When rhombohedral chromium tribromide (10-17) (Br termination above Br, Br, Cr, Br and Cr, from the bulk band edges) is calculated with HSE06, the E_vac − E_VBM is 7.83 eV.
We ran HSE06 on the (116) surface plane of Ca2YW2O8(AsO4) [I41/a] (O termination above O, O and O, from the bulk band edges) and found that its E_vac − E_VBM is 8.77 eV.